MgPb2SSe2 in P-3m1 by optB88-vdW -> unit cell volume 157.9 Å³, number of formula units Z 1
rhombohedral NaLiTaNbS₆ in R3 by PET-OMat-S (machine-learned potential) -> unit cell volume (hexagonal axes) 651.0 Å³, number of formula units Z 3
cubic Cs₂LiInCl₆ in Fm3̄m by r2SCAN -> conventional cell volume (Z = 4) 1102 Å³
hexagonal LaPtTe in P6₃/mmc by r2SCAN+rVV10 -> cell volume 304.0 Å³, number of atoms in the cell 12
tetragonal Au₂ZnAl in P4/mmm by PBE -> volume of the conventional unit cell 75.36 Å³, number of atoms in the cell 4
orthorhombic Li₁₀Rh₂H₇ in Pmm2 by r2SCAN -> cell volume (Z = 1) 189.2 Å³
tetragonal Hf₄NbN₅ in I4/m by PBEsol -> cell volume (20 atoms) 224.8 Å³
tetragonal KPd₂Pb₂ in I4/mmm by r2SCAN -> unit cell volume 270.6 Å³, number of atoms in the cell 10
Ba3Zr2HfO9 in P-3m1 by MACE-MPA-0 (machine-learned potential) -> volume of the unit cell (15 atoms) 228.5 Å³
triclinic MnAu₂Ag₆ in P1̄ by PBEsol -> cell volume 148.2 Å³, number of atoms in the cell 9, volume per atom 16.47 Å³
triclinic KRbZrClI₃Br₂ in P1 by r2SCAN -> cell volume V (Z = 1) 347.4 Å³, volume per atom 38.60 Å³
CsSnCl₂Br perovskite in P4/mmm by r2SCAN -> unit-cell volume 181.7 Å³, number of formula units Z 1, volume per atom 36.35 Å³
hexagonal Sr₂Ga₃Si in P6̄m2 by r2SCAN -> unit cell volume (6 atoms) 148.7 Å³
TaTe2 in C2/m by r2SCAN+D4 -> cell volume V (30 atoms) 809.4 Å³
triclinic Ti₄AlSb in P1̄ by PET-OMAD-S (machine-learned potential) -> volume of the unit cell (6 atoms) 101.7 Å³, volume per atom 16.95 Å³
ZrTiW4 in F-43m by r2SCAN -> unit-cell volume 428.6 Å³, number of formula units Z 4